DFT results

Crystal, Symmetry, Case, Functional, Result
GeTiO3, R-3, -, PBEsol, min. optical phonon freq. at Γ (imag. as negative) 99.35 cm^-1; isotropic average of the lattice thermal conductivity tensor at 300 K 9.680 W/(m·K); in-plane (⊥ c) lattice thermal conductivity at 300 K 14.17 W/(m·K); average κL at 300 K (isotopically pure) 9.774 W/(m·K)
monoclinic Ag2HgGeS3Te, Cm, "(001) biaxial strain, ε = +1.5%", optPBE-vdW, min. optical phonon freq. at Γ (imag. as negative) 12.93 cm^-1
trigonal Sr2TeI2, P-3m1, "(0001) biaxial strain, ε = -1%", r²SCAN+D3(BJ), min. optical phonon freq. at Γ (imag. as negative) 45.21 cm^-1
rhombohedral CsNa2As, R3m, -, SevenNet-0 (machine-learned potential), min. optical phonon freq. at Γ (imag. as negative) 43.39 cm^-1
tetragonal Cu2AlBSe4, I-4, -, r²SCAN, min. optical phonon freq. at Γ (imag. as negative) 69.25 cm^-1
TaAu5, C2/m, at 12 GPa, PBEsol, min. optical phonon freq. at Γ (imag. as negative) 56.64 cm^-1
monoclinic CuAl2Se3Br, Cm, -, r²SCAN, "min. optical phonon freq. at Γ (imag. as negative) 47.80 cm^-1; relative permittivity εr (electronic contribution, averaged over directions) 5.363; mean long-wavelength refractive index 2.316"
Mo5Pt3, Cmmm, -, HSE06, min. optical phonon freq. at Γ (imag. as negative) 94.47 cm^-1
Hf2RuSi2, Immm, -, r²SCAN, min. optical phonon freq. at Γ (imag. as negative) 130.0 cm^-1
rhombohedral In3GaSbAs3, R3m, -, MACE-MPA-0 (machine-learned potential), min. optical phonon freq. at Γ (imag. as negative) 33.15 cm^-1
beta-molybdenum digermanide, -, -, SevenNet-0 (machine-learned potential), min. optical phonon freq. at Γ (imag. as negative) 76.86 cm^-1
rhombohedral RbCeS2, R-3m, uniaxially strained by -1.2% along [1-100], MACE-MPA-0 (machine-learned potential), min. optical phonon freq. at Γ (imag. as negative) 65.46 cm^-1